Simulation summary

DFT-r2SCAN run on Mo4SnGeC2 [P-6m2] finished: wavelength (dip in reflectance) = 410 nm, reflectance (dip in reflectance) = 42 %
DD-RSH-CAM run on Li2ZnSnSe4 [Pc], Li vacancy, site 2a at 0.25 0.34 0.76 (remark: further charges may be stable) finished: transition level above valence band (0/-1) = 0.79 eV, transition level below conduction band (0/-1) = 2.47 eV
r²SCAN+rVV10 shifted to the HSE06 gap run on C₈H₂N₁₀O₉ [Fdd2] finished: refractive index at long wavelengths = 1.82, electronic permittivity = 3.33, refractive index at 589 nm = 1.89, birefringence at long wavelengths = 0.403, birefringence at 589 nm = 0.468, Abbe number = 17
r²SCAN+rVV10 run on cubic SrN₂O₆(110) covered by tetragonal HgCdTe₂(100) [zincblende (110)] finished: work of separation = 0.285 J/m², shortest distance across = 2.39 Å, interface dipole = -0.108 eV